First-principles data

- Cd$_{6}$Te$_{5}$S (P3m1): r²SCAN+rVV10 net magnetic moment 0.00 μB/formula unit
- NaTiS4 (C2/c): r2SCAN meta-GGA magnetic moment per formula unit 0.00 μB
- GdRh$_{2}$ (Fd-3m): r2SCAN meta-GGA total magnetic moment 7.03 μB per formula unit
- Os4Ir (I4/m): r2SCAN meta-GGA magnetic moment per formula unit 0.00 μB
- WCo$_{4}$Pt (F-43m): WC (remark: another spin order may be lower) magnetic moment 2.49 μB per formula unit
- Gd$_{9}$BiO$_{15}$ (P-1): r2SCAN meta-GGA (remark: the magnetic order is undecided) net moment per formula unit 0.00 μB
- Fr2MoAgBr6 (Fm-3m): r2SCAN meta-GGA (remark: another spin order may be lower) magnetic moment 3.0 μB/formula unit
- CeMnCl$_{6}$ (P2/c): r²SCAN+U total spin moment 0.00 μB per formula unit
- Cr$_{3}$CP (Cmcm): MS-PBEl (remark: other calculations of this phase find no net moment) magnetic moment 2.72 μB/formula unit
- AcTh$_{2}$PS$_{4}$ (P2$_{1}$2$_{1}$2$_{1}$): r²SCAN+rVV10 net moment per formula unit 0.00 μB
- Sr$_{2}$IrSi$_{3}$ (P6/mmm): r2SCAN meta-GGA total magnetic moment 0.00 μB/formula unit
- IrZn$_{4}$C$_{3}$ (P1): r2SCAN meta-GGA magnetic moment 0.00 μB/formula unit
- Ba3Au8 (Immm): r2SCAN meta-GGA total spin moment 0.00 μB/formula unit
- Rb$_{2}$CoF$_{6}$ (Fm-3m): r2SCAN meta-GGA net magnetic moment 5.00 μB per formula unit
- Zn2(CO3)S (Pccn): r²SCAN+rVV10 net magnetisation 0.00 μB per formula unit
- Ca$_{3}$Fe$_{2}$O$_{5}$Cl$_{2}$ (I4/mmm): r²SCAN-L (remark: other calculations of this phase find no net moment) magnetic moment per formula unit 8.18 μB
- η-diiron carbide: r2SCAN meta-GGA magnetic moment 3.8 μB per formula unit
- barium manganese arsenide (I4/mmm): DFT (PBEsol) magnetic moment 0.00 μB per formula unit
- PbHgO (P4/nmm): r²SCAN+rVV10 magnetic moment 0.00 μB/formula unit
- Ta$_{6}$Au$_{5}$C$_{4}$ (R-3m): r2SCAN meta-GGA magnetic moment 0.00 μB/formula unit
- ScFe2BP (I4mm): r2SCAN meta-GGA total spin moment per formula unit 4.8 μB
- Ti$_{6}$AlSb (Pm-3): r2SCAN meta-GGA magnetic moment per formula unit 7.03 μB
- V$_{2}$WCr (Fm-3m): r2SCAN meta-GGA magnetic moment per formula unit 0.00 μB
- Cd3TeS2 (Fdd2): r²SCAN+rVV10 total magnetic moment 0.00 μB/formula unit